DFT results

r²SCAN gives CuAu-ordered Ga0.5Al0.5N [#115] (under +3.38% shear between [100] and [001]) a frequency of the lowest Γ-point optical mode (negative values denote imaginary frequencies) of 261.2 1/cm, an average κL at 300 K of 143.1 W/m·K, a κL perpendicular to c at 300 K of 155.4 W/m·K and an average lattice thermal conductivity of the isotopically pure crystal at 300 K of 153.0 W/m·K.
GGA-PBEsol predicts that ordered In0.25Ga0.75Y [#123] has a frequency of the lowest Γ-point optical mode (negative values denote imaginary frequencies) of 53.41 1/cm, an ab-plane electron-phonon resistivity at 300 K of 24.99 micro-ohm cm, a phonon contribution to the c-axis resistivity at 300 K of 25.32 micro-ohm cm, an electron-phonon interaction constant lambda of 0.258 and an average distance an electron travels between collisions at 300 K of 9.385 nm.
GGA-PBEsol gives TaW2Mo [#71] a frequency of the lowest Γ-point optical mode (negative values denote imaginary frequencies) of 152.7 1/cm.
GGA-PBEsol gives Hf2PdN [#194] a frequency of the lowest Γ-point optical mode (negative values denote imaginary frequencies) of 39.48 1/cm, an ab-plane electron-phonon resistivity at 300 K of 35.59 micro-ohm cm, a phonon contribution to the c-axis resistivity at 300 K of 49.51 micro-ohm cm, an electron-phonon interaction constant lambda of 0.523 and an average distance an electron travels between collisions at 300 K of 3.435 nm.
HSE gives Ag3Zn [#139] a frequency of the lowest Γ-point optical mode (negative values denote imaginary frequencies) of 88.42 1/cm.
HSE gives In3AlPAs3 [#25] a frequency of the lowest Γ-point optical mode (negative values denote imaginary frequencies) of 51.45 1/cm.
r²SCAN gives V4NiPd [#65] (under biaxial strain of -3% in the (001) plane) a frequency of the lowest Γ-point optical mode (negative values denote imaginary frequencies) of 117.8 1/cm.
r²SCAN gives indium niobate [#12] a frequency of the lowest Γ-point optical mode (negative values denote imaginary frequencies) of 79.08 1/cm, an average electronic part of the relative permittivity of 4.162 and a mean long-wavelength refractive index of 2.040.
r²SCAN gives K2Ag2ThS4 [#12] (-1.6% axial strain in the [100] direction) a frequency of the lowest Γ-point optical mode (negative values denote imaginary frequencies) of 57.47 1/cm.
GGA-PBEsol predicts that perovskite KZnF3 [Pm-3m] (at 15 GPa) has a frequency of the lowest Γ-point optical mode (negative values denote imaginary frequencies) of 149.3 1/cm.
GGA-PBEsol gives SrClBr [#166] (under biaxial strain of -0.5% in the (11-20) plane) a frequency of the lowest Γ-point optical mode (negative values denote imaginary frequencies) of 59.29 1/cm, an average electronic part of the relative permittivity of 3.230 and a mean long-wavelength refractive index of 1.797.
HISS predicts that MoPt [#123] has a frequency of the lowest Γ-point optical mode (negative values denote imaginary frequencies) of 133.1 1/cm.
GFN1-xTB (tight binding) gives PtS [P42/mmc] (-4.5% biaxial strain in the (100) plane, other dimensions held) a frequency of the lowest Γ-point optical mode (negative values denote imaginary frequencies) of 76.69 1/cm.
GGA-PBEsol predicts that Ga2In2As2PSb [P2] has a frequency of the lowest Γ-point optical mode (negative values denote imaginary frequencies) of 48.29 1/cm.
r²SCAN gives CdHgZn2S4 [#8] (external pressure of 4 GPa) a frequency of the lowest Γ-point optical mode (negative values denote imaginary frequencies) of 17.18 1/cm.
r²SCAN predicts that BaClBr [#62] has a frequency of the lowest Γ-point optical mode (negative values denote imaginary frequencies) of 18.37 1/cm, an average electronic part of the relative permittivity of 3.090 and a mean long-wavelength refractive index of 1.758.